r²SCAN+U predicts that a (10$\bar{1}$1)-oriented surface of manganese antimonate (MnSb$_{2}$O$_{6}$) [P$\bar{3}$1m] (top layer O, then O and Sb) has a moment within spheres of topmost atoms (Mn) of 4.17 μB.

r²SCAN+U predicts that a Cr(BF$_{4}$)$_{2}$(110) slab [C2/c] (top layer F, then 3 F) has a moment within spheres of topmost atoms (Cr) of 3.16 μB.

r²SCAN+U gives a Ca$_{2}$MnHfO$_{6}$(010) slab [P2$_{1}$/c] (top layer O, then O and Ca) a moment within spheres of topmost atoms (Mn) of 2.41 μB.

r²SCAN gives a MnNi$_{3}$Al$_{2}$(01$\bar{1}$2) slab [P$\bar{3}$m1] (top layer MnNi$_{3}$Al$_{2}$, then MnNi$_{3}$Al$_{2}$) a moment within spheres of topmost atoms (Ni) of 0.29 μB and a moment within spheres of topmost atoms (Mn) of 3.97 μB.